Formula; Symmetry; Functional; Remark; Result
W2Re intermetallic; Fmmm, No. 69; GGA-PBEsol; -; "unit cell volume 184.3 Å³; number of formula units Z 4; volume per atom 15.36 Å³"
NiCuAl2 intermetallic; Imm2, No. 44; MS-PBEl; -; "unit cell volume (8 atoms) 102.7 Å³; volume per atom 12.84 Å³"
Zr2Rh3Ga9; Cmcm; r²SCAN; -; unit cell volume (Z = 4) 877.5 Å³
CdSiSbAs; I212121, No. 24; r²SCAN; -; "unit cell volume 434.1 Å³; number of atoms in the cell 16"
PbSiN2; I-42d, No. 122; GGA-PBEsol; -; "unit cell volume 215.5 Å³; number of atoms in the cell 16"
sodium oxide (Na2O); Fm-3m, No. 225; rev-vdW-DF2; -; unit cell volume (Z = 4) 170.1 Å³
RhO2; Fm-3m; MACE-MPA-0 (machine-learned potential); -; "unit cell volume 115.4 Å³; number of formula units Z 4"
sodium silver gold fluoride (NaAgAu2F8); I422, No. 97; PET-MAD-S 1.6 (machine-learned potential); -; unit cell volume (24 atoms) 343.6 Å³
CsCN; R3m, No. 160; PET-OMat-S (machine-learned potential); -; "unit cell volume (hexagonal axes) 239.0 Å³; number of formula units Z 3"
cobalt gold indium antimonide (CoAu2InSb); P3m1, No. 156; SevenNet-l3i5 (machine-learned potential); -; "unit cell volume 105.8 Å³; number of atoms in the cell 5"
sodium gallium tin oxide (NaGaSnO4); I-4, No. 82; DFT-LDA; doubtful: it relaxed to a cell whose proportions differ from the given one's by over 8%; "unit cell volume 210.0 Å³; number of formula units Z 2"
Sn2ZrS2Se4; P-3m1, No. 164; DFT-LDA; -; unit cell volume (Z = 1) 209.8 Å³
HfWO4; P4/mmm; GGA-PBE; -; "unit cell volume 63.06 Å³; number of atoms in the cell 6"
yttrium aluminum nitride (YAl5N6); P-3m1, No. 164; r²SCAN; -; unit cell volume (12 atoms) 110.8 Å³
YKFr2At6; Fm-3m, No. 225; r2SCAN+rVV10; -; "unit cell volume 2115 Å³; number of atoms in the cell 40; volume per atom 52.87 Å³"
scandium indium gallium selenide (Sc2InGaSe6); P-3m1, No. 164; MACE-MPA-0+D3(BJ) (machine-learned potential); -; "unit cell volume 255.8 Å³; number of formula units Z 1; volume per atom 25.58 Å³"
TaNb2Pt3Al6 intermetallic; Cmmm, No. 65; HSE; -; "unit cell volume 370.9 Å³; number of formula units Z 2"
Mn2AsCl; P3m1, No. 156; GGA-PBEsol; not the ground state; "unit cell volume 93.02 Å³; number of formula units Z 1"
PtSi; Pm-3m; r²SCAN; -; "unit cell volume 28.55 Å³; number of formula units Z 1; volume per atom 14.28 Å³"
K4SeI2; Cmce, No. 64; r2SCAN+rVV10; -; "unit cell volume 1280 Å³; number of atoms in the cell 28"
Cd4Te3Se; P-43m, No. 215; r2SCAN+rVV10; -; unit cell volume (8 atoms) 263.8 Å³
HfAuSi2; P4/nmm; r²SCAN; -; unit cell volume (Z = 2) 134.1 Å³
HgZn3Se4; P-43m; r²SCAN; -; "unit cell volume 194.3 Å³; number of formula units Z 1"
AlNi7Sb2As2; I4/mmm, No. 139; r²SCAN; -; "unit cell volume 362.2 Å³; number of formula units Z 2"
thulium telluride (TmTe); Fm-3m, No. 225; r2SCAN+rVV10; -; "unit cell volume 218.6 Å³; number of formula units Z 4"
bcc Ta; -; GGA-PBEsol; -; "unit cell volume 35.35 Å³; number of atoms in the cell 2"
Mg2GeSnN4; Pc, No. 7; MACE-MPA-0 (machine-learned potential); -; "unit cell volume 212.9 Å³; number of formula units Z 2"
La2Br5; P21/m; r2SCAN+rVV10; -; "unit cell volume 448.1 Å³; number of formula units Z 2"
lead zinc telluride (PbZnTe2); P63mc, No. 186; GGA-PBE; -; "unit cell volume 302.9 Å³; number of atoms in the cell 8"
Ca3Ag2Al intermetallic; Cmmm, No. 65; GGA-PBEsol; -; "unit cell volume 292.5 Å³; number of atoms in the cell 12"
chalcopyrite GaCuS2; I-42d, No. 122; MS-B86bl; -; "unit cell volume 303.1 Å³; number of formula units Z 4; volume per atom 18.94 Å³"
TiVMo6 intermetallic; P4/mmm, No. 123; PET-MAD-S 1.6 (machine-learned potential); -; unit cell volume (8 atoms) 122.9 Å³